When HgPb3Se4 [P4/mmm] is calculated with HISS, the cell volume per atom is 27.8 Å^3/atom. We ran DFT (r2SCAN) on NbTiHf [C2/m] and found that its Im ε_inter at ħω = 0.5 eV is 102, its Im ε_inter at ħω = 0.75 eV is 74, its Im ε_inter at ħω = 1 eV is 57, its Im ε_inter at ħω = 1.25 eV is 36, its Im ε_inter at ħω = 1.5 eV is 25 and its Im ε_inter at ħω = 2 eV is 20. When Mn2VSe6 [C2/m] (at 300 K) is calculated with r2SCAN+rVV10, the median phonon mean free path for heat conduction is 37 nm, the median group velocity vg of the heat carriers is 2.2 km s⁻¹ and the median heat-carrier lifetime is 15 ps. We ran DFT (r2SCAN) on 1T-manganese diselenide (+2.25% biaxial strain in the (0001) plane, other dimensions held) and found that its net magnetization is 1.01 Bohr magnetons per atom. When MnSe2 (P-3m1) is measured, the saturation moment per atom is 1.3 μB (monolayer, film, approximate, MBE-grown on GaSe-seeded GaAs). When Al4Ga3PdBa2 [P-4m2] is calculated with DFT (r2SCAN), the bare plasma frequency ωpl is 3.74 eV, the square root of the mean-square Fermi velocity is 4.99 ×10⁵ m/s, the λ × ρ0 is 19.9 ×10⁻¹⁶ Ω m², the lowest Drude plasma frequency is 2.84 eV, the highest plasma frequency ωp in any direction is 4.11 eV and the ρλ product along the best axis is 16.4 ×10⁻¹⁶ Ω m². We ran r2SCAN+rVV10 on BiIrS3 [Pnma] and found that its density ρ is 8.26 g/cm3, its energy relative to competing phases is 12 meV per atom and its E_coh is 4.37 eV/atom. When B3 magnesium selenide is calculated with HSE06+D3, the calculated smallest valence-to-conduction band separation at the same k-point is 3.82 eV, the calculated band gap in the presence of spin-orbit coupling is 3.68 eV, the density ρ is 3.40 g/cm3 and the energy relative to competing phases is 92 meV per atom. Experimentally, it has a band gap of 4.05 eV (zinc blende, 300 K). Experimentally, MgSe (rock salt, Fm-3m) has a density of 4.21 g/cm³. When BiCaO3 [P21/c] is calculated with GW (G0W0@r2SCAN), the calculated energy gap is 1.79 eV. When PbAg2Cs2Br6 [C2/m] is calculated with r2SCAN with spin–orbit coupling, the r2SCAN+SOC band gap is 2.19 eV. We ran revTPSS on rock-salt HfN [Fm-3m] and found that its enthalpy of formation is -1.83 eV/atom. When it is measured, the formation enthalpy is -373.6 kJ/mol (298.15 K). We ran DFT (r2SCAN) on WFeSi [Pnma] and found that its average W Bader charge is 0.50 e, its average Fe Bader charge is -0.02 e and its average Si Bader charge is -0.47 e. When CdLi4 [C2/m] is calculated with DFT (r2SCAN), the reflectance (λ = 450 nm) is 49 %, the reflectance (λ = 550 nm) is 87 %, the reflectance (λ = 633 nm) is 89 % and the reflectance (λ = 650 nm) is 89 %. When TaNiAs2 [P-3m1] is calculated with DFT (r2SCAN), the Ni–As nearest-neighbor distance is 2.41 angstrom and the Ta–As nearest-neighbor distance is 2.62 angstrom. We ran DFT (r2SCAN) on TiAlLa3S7 [P63] and found that its electric field gradient Vzz at La is -10.8 ×10²¹ V/m², its lanthanum electric field gradient (EFG) asymmetry parameter is 0.52, its magnitude of e²qQ/h at the La site is 54.0 MHz, its highest nuclear quadrupole resonance frequency of lanthanum is 11.3 MHz, its electric field gradient Vzz at Al is -0.178 ×10²¹ V/m² and its aluminum electric field gradient (EFG) asymmetry parameter is 0.45. We ran rMS-RPBEl on Ta on the vanadium site (Ta_V) in V2RuBaO8 [P-3m1] (1 in 6) and found that its N(E) within ~0.4 eV of EF is 0.211 states/eV per atom, its spin polarization near the Fermi level is -90.41 %, its total spin moment ms of the cell is 6 μ_B and its largest local magnetic moment (spin contribution) is 1.391 μ_B. When In2GaN3 [Immm] is calculated with DFT (PBEsol), the cell volume per atom is 11.6 Å^3/atom. When Cu2MgLa [P63/mmc] is calculated with DFT (r2SCAN), the enthalpy of formation is -0.15 eV/atom. When Ba2CaIn2P4 [C2/m] (at 300 K) is calculated with r2SCAN+rVV10, the median group velocity of heat-carrying phonons along the direction of lowest thermal conductivity is 1.5 km s⁻¹ and the median lifetime of heat-carrying phonons along the direction of lowest thermal conductivity is 15 ps. When B7NP6 [I-4m2] (-3.6% uniaxial strain along [001], other dimensions held) is calculated with DFT (PBEsol), the strain energy per atom is 16.60 meV per atom and the longitudinal stress in uniaxial tension (+) or compression (−) is -13.77 GPa. We ran DFT (PBEsol) on ZnHg2Be3Se6 [P3m1] (on the lattice of Be3Hg2ZnS6) and found that its lowest optical phonon frequency at Γ (imaginary shown as negative) is -32.36 cm-1. When Ti15SiO32 [P1] is calculated with r2SCAN, with faces that a learned potential relaxed and DFT didn't, the 5 nm particle formation energy from slabs optimized with a machine learning potential rather than DFT is -3.139 eV/atom. We ran DFT (r2SCAN) on Ga6Zn2Ca [P4/mmm] and found that its CIELAB lightness is 92, its colour parameter a* is 0.00, its CIE 1976 b* coordinate is 0.00 and its CIELAB chroma is 0.00. When TiMg6O8 [Fm-3m] (+1.5% uniaxial strain along [001]) is calculated with hybrid DFT (HSE06) (remark: without LO-TO splitting), the ω_max(Γ) is 683 cm-1. We ran DFT (r2SCAN) on Sc3SrAs3 [C2/m] (remark: the magnetic order is undecided) and found that its max. atomic moment is 0.12 μ_B, its magnetisation μ0M is 0.02 T, its abs(P(EF)) is 13 % and its energy of the lowest non-ferromagnetic order relative to the ferromagnetic state is 2 meV per magnetic atom. When Pd3Te2 (110) (Cmcm)/AlN (10-10) (P63mc) is calculated with r2SCAN+rVV10, the shortest interfacial contact distance is 2.10 angstrom and the interface dipole is 0.497 eV. We ran r2SCAN+rVV10 on Na (110) (Im-3m)/MgTe (10-10) (P63mc) and found that its shortest interfacial contact distance is 3.06 angstrom and its interface dipole is -1.13 eV. We ran rev-vdW-DF2 on MgLi2B3 [P63/mmc] and found that its net magnetization is 0.00 Bohr magnetons per atom. When WNb2TaSe8 [Imm2] is calculated with r2SCAN+rVV10, the Pugh's ratio B/G is 1.68, the P-wave velocity VP is 3.34 km s⁻¹, the transverse acoustic velocity is 1.93 km s⁻¹, the average sound speed v_avg is 2.14 km s⁻¹, the ΘD is 228 K and the minimum lattice thermal conductivity κ_min is 0.51 W m-1 K-1. We ran DFT (r2SCAN) on In4ZnAg [P4/nbm] and found that its width of the spectral range with hyperbolic behavior is 0.00 eV, its chroma is 1, its lightness L* is 94, its a* is 1, its b* is 1 and its lowest of the three principal plasma energies is 7.60 eV. We ran r2SCAN+rVV10 on CaLiRbI4 [P21/m] and found that its ΔE_hull is 57 meV per atom, its E_coh is 3.13 eV/atom, its density ρ is 3.96 g/cm3 and its E_form (SOC) is -1.617 eV/atom. When Sm (0001) (P63/mmc)/MoSe2 (0001) (P63/mmc) is calculated with r2SCAN+rVV10 (remark: this method failed a lab check: work of separation), the work of separation per unit area is 1.42 J m⁻². When Hf on Y's site next to N on O's site in cubic Y2O3 [Ia-3] is calculated with hybrid DFT (HSE06), the binding energy Eb for Hf_Y[1+] + N_O[2+] -> (Hf_Y–N_O)[3+] (positive means attraction) is -0.36 eV, the binding energy Eb for Hf_Y[1+] + N_O[0] -> (Hf_Y–N_O)[1+] (positive means attraction) is 0.32 eV, the binding energy Eb for Hf_Y[1+] + N_O[1-] -> (Hf_Y–N_O)[0] (positive means attraction) is 0.71 eV and the binding energy Eb for Hf_Y[0] + N_O[1-] -> (Hf_Y–N_O)[1-] (positive means attraction) is 0.46 eV.